Calculated properties

Within r2SCAN with HSE06 band edges, O on P's site in IrPTe [Pbca] (in the growth that favours it most) is found to have a formation energy in the +1 charge state with the Fermi level at the valence band maximum of 1.97 eV, a formation energy in the 0 charge state with the Fermi level at the valence band maximum of 3.01 eV, a formation energy in the -1 charge state with the Fermi level at the valence band maximum of 4.20 eV, a formation energy in the -2 charge state with the Fermi level at the valence band maximum of 6.01 eV and a formation energy in the -3 charge state with the Fermi level at the valence band maximum of 7.97 eV.